Computed values

| formula | space group | theory | compression modulus [GPa] |
|---|---|---|---|
| NaNb5Se8 | C2/m | r²SCAN | 70 |